Simulation summary

compound; symmetry; case; theory; result
Al2Ag4Ca3; No. 12; -; r2SCAN meta-GGA; "real permittivity ε′ at 633 nm -12; ε_2 at 633 nm 17"
Rh5IrMo2; No. 38; neutral Rh antisite on the Ir site, periodic cell with 32 atoms; SOGGA; density of states within about 0.4 eV of the Fermi energy 0.783 states/eV per atom
C6H8ClNO; No. 14; -; r2SCAN+rVV10; "E_above_hull 200 meV per atom; cohesive energy per atom 4.62 eV atom⁻¹; ρ 1.50 g/cm3"
Zn4PF5; P1; -; r2SCAN+rVV10; "ρ 4.95 g/cm3; signed distance to the hull of all other phases (positive above) 51 meV per atom; cohesive energy per atom 3.45 eV atom⁻¹"